Cu2CdSnS4 (Fmm2) | r2SCAN | unit-cell volume (Z = 4): 678.7 Å³ | volume per atom: 21.21 Å³
rhombohedral Co2PtNi2 (R-3m, no. 166) | EAM (force field) | unit cell volume (hexagonal axes, 15 atoms): 177.3 Å³
3R-ScAgO2 | r2SCAN | conventional cell volume (hexagonal axes): 166.4 Å³ | number of atoms in the cell: 12 | volume per atom: 13.87 Å³
rhombohedral AgBiSe2 (silver bismuth diselenide) (R3m, no. 160) | PET-MAD-S 1.6 (machine-learned potential) | unit cell volume (hexagonal axes, Z = 3): 374.3 Å³ | volume per atom: 31.19 Å³
monoclinic Zn3Cd3S2SeTe3 (Cm, no. 8) | r2SCAN | unit cell volume: 657.3 Å³ | number of atoms in the cell: 24
stannite Ag2CoSnS4 | r2SCAN | unit cell volume (16 atoms): 359.0 Å³ | volume per atom: 22.44 Å³
tetragonal Th3Pb2 (P4/mbm, no. 127) | PBEsol | unit cell volume (10 atoms): 304.8 Å³ | volume per atom: 30.48 Å³
tetragonal Li2Be2PAs (P4mm, no. 99) | HSE06 | unit-cell volume: 81.25 Å³ | number of formula units Z: 1 | volume per atom: 13.54 Å³